Simulation summary

C<sub>26</sub>H<sub>38</sub>N<sub>6</sub>S<sub>2</sub> (P-1, No. 2) by DFT-r2SCAN -> r2SCAN gap without the coupling 3.68 eV